Simulation summary

When Sn$_3$AsTeS in P2$_1$/m is calculated with r²SCAN+rVV10, the EFG V$_{zz}$ (S) is 2.18 ×10²¹ V/m², the asymmetry parameter of the electric field gradient at S is 0.10, the S quadrupolar coupling magnitude is 3.66 MHz and the frequency of the uppermost S NQR line is 1.83 MHz. We ran r²SCAN + SOC on InCl5 in P2/m and found that its valence-band spin-splitting energy is 0.00 meV, its linear spin-splitting coefficient for holes is 0.00 eV Å, its conduction-band spin splitting is 0.00 meV and its CB spin-splitting coefficient α is 0.00 eV Å. When conduction-band electrons in Cu$_2$HgSiTe$_2$Se$_2$ in C2 is calculated with HSE06 + SOC, the highest power factor normalised by the relaxation time at 300 K with a Seebeck coefficient of magnitude no less than 100 microvolts per K is 2.0 ×10¹⁰ W/(m K² s) and the highest power factor normalised by the relaxation time at 600 K with a Seebeck coefficient of magnitude no less than 100 microvolts per K is 14 ×10¹⁰ W/(m K² s). When SrLaCuTeSe$_2$ in Cmcm is calculated with r²SCAN+rVV10, the m$_h$* along a is 0.30 m_0, the hole effective mass along c is 1.6 m_0 and the b-axis hole effective mass is 35 m_0. We ran HSE06 hybrid DFT on Mn$_2$RhS$_6$ in C2/m and found that its theoretical band gap in one spin channel is 1.80 eV. We ran r2SCAN meta-GGA on LiAlMo$_2$O$_8$ in P$\bar{1}$ and found that its electron-phonon contribution to the band gap temperature coefficient at 300 K (fixed lattice) is -1.55 meV/K, its band gap ZPR at fixed lattice parameters is -943 meV and its explicit electron-phonon contribution to the E$_g$ shift at 300 K (zero-point plus thermal) is -1257 meV. We ran r²SCAN with HSE06 band edges on the oxygen self-interstitial (O$_\text{i}$) in 2H-CuAlO$_2$ in P6$_3$/mmc (remark: further charges may be stable) and found that its unpaired-electron count n$_{unp}$ at a net charge of 0 is 2, its unpaired-electron count n$_{unp}$ at a net charge of -1 is 1 and its unpaired-electron count n$_{unp}$ at a net charge of -2 is 0.00. When Sr$_4$CaMg in P4/mmm is calculated with r2SCAN meta-GGA, the E$_{coh}$ per atom is 1.83 eV atom⁻¹ and the theoretical density is 2.40 g/cm3.